Calculated properties

compound  symmetry  theory  result
LaPt2In7  I4/mmm  r²SCAN  shortest Pt–In bond length 2.74 Å; shortest La–In bond length 3.30 Å
Ta₂CeK₃O₉  P-3m1  r²SCAN  shortest Ta–O bond length 1.95 Å; shortest Ce–O bond length 2.23 Å; shortest K–O bond length 2.89 Å
AgTlCs₂Br₆  Fm-3m  r2SCAN+rVV10  shortest Ag–Br bond length 2.74 Å; shortest Tl–Br bond length 2.79 Å; shortest Cs–Br bond length 3.91 Å
VO(OH)2  C2/c  r2SCAN+U+rVV10  shortest O–H bond length 1.00 Å; shortest V–O bond length 1.63 Å
Al₃MoHf₄  P4/mmm  r²SCAN  shortest Hf–Mo bond length 2.87 Å; shortest Hf–Al bond length 2.88 Å
MgAg6Ga  P4/mmm  r²SCAN  nearest-neighbour Ag–Ag distance 2.88 Å; shortest Ag–Ga bond length 2.88 Å; shortest Mg–Ag bond length 2.90 Å
KGaGeS4  P21  r2SCAN+rVV10  shortest Ge–S bond length 2.20 Å; shortest Ga–S bond length 2.22 Å; shortest K–S bond length 3.23 Å
Co₄Cu₃LaO₁₂  Im-3  r2SCAN+U  shortest Cu–O bond length 1.85 Å; shortest Co–O bond length 1.91 Å; shortest La–O bond length 2.56 Å
CsNaAgI3  P21/m  r2SCAN+rVV10  shortest Ag–I bond length 2.84 Å; shortest Na–I bond length 3.12 Å; shortest Cs–I bond length 3.73 Å
Rh₂Tl₅Cl₁₂  C2/m  r2SCAN+rVV10  shortest Rh–Cl bond length 2.33 Å; shortest Tl–Cl bond length 2.65 Å
GaTi₂ScN  P4/mmm  r²SCAN  shortest Ti–N bond length 2.05 Å; shortest Sc–N bond length 2.18 Å; shortest Sc–Ga bond length 2.90 Å
Ni₄La₂As₃P  P-4m2  r²SCAN  shortest Ni–As bond length 2.34 Å; shortest Ni–P bond length 2.34 Å; shortest La–As bond length 3.14 Å